| Compound | Space group | System | Theory | Tensile surface stress averaged over directions [N/m] |
|---|---|---|---|---|
| NdPt2 | Fd-3m | (100) surface, ending in half a plane of Nd over 2 Pt | r2SCAN meta-GGA | 1.3 |
| Ca3Ti2O7 | No. 36 | (100) surface, top layer O, then Ca | r2SCAN meta-GGA | 0.8 |
| BaVO3Cl | No. 62 | (001) surface, top layer O, then BaO2 | r2SCAN meta-GGA | 0.5 |
| BaAgScTe3 | P21/m | (001) surface, ending in Te over Te and Sc | r2SCAN+rVV10 | 1.1 |
| Hf4NbC4 | No. 87 | (101) surface, top layer Hf, then C, Hf and C | r2SCAN meta-GGA | 1.0 |
| La3CrN5 | I4/mcm | (101) surface, ending in half a plane of N over N and La | r2SCAN meta-GGA | 0.6 |
| CrB-type ZrPt | - | (010) surface, top layer Zr, then Pt | r2SCAN meta-GGA | 2.0 |
| Sr3Ti2VO9 | No. 12 | (100) surface, top layer a half layer of O, then SrTi | r2SCAN+U | 0.3 |
| AlB2 | No. 191 | (10-11) surface, top layer B, then Al | r2SCAN meta-GGA | 3.4 |
| CoAsS | Pmn21 | (010) surface, ending in S over Co | r2SCAN meta-GGA | -0.4 |
| Hf3SiN | No. 63 | (130) surface, top layer Si, then Hf | r2SCAN meta-GGA | 2.2 |
| Ba2Si | No. 62 | (101) surface, top layer BaSi, then Ba | r2SCAN meta-GGA | 0.3 |
| HgIn | No. 166 | (10-11) surface, top layer a half layer of In, then Hg | r2SCAN meta-GGA | 0.3 |
| Zr2GaC | No. 166 | (10-11) surface, top layer a half layer of Ga, then Zr | r2SCAN meta-GGA | 1.2 |
| BaGe7P12 | No. 148 | (02-21) surface, top layer a half layer of Ge, then P | r2SCAN meta-GGA | 0.7 |
| Ni3Sn4 | No. 12 | (001) surface, top layer Ni, then Sn | r2SCAN meta-GGA | 1.0 |